First-principles data

* Sc3InAl2N6 [Cm], biaxially strained by -1.5% in the (001) plane: DFT-PBEsol lowest q = 0 optical phonon frequency ν_opt (minus sign if imaginary) 144.4 cm-1
* ReOsB4 [Pmma]: DFT-r2SCAN crystal density 12.88 g cm⁻³, formation energy with respect to competing phases -32 meV per atom, cohesive energy 7.11 eV per atom, N(E_F) 0.13 per eV per atom
* BaN2 [P3121]: DFT-r2SCAN calculated energy gap 0.0 eV
* RuWN [P4/nmm], with the lattice vectors of ZrWN: DFT-PBEsol average nearest-neighbor distance 2.070 angstrom, first-shell ⟨d⟩ at the Ru site 2.039 angstrom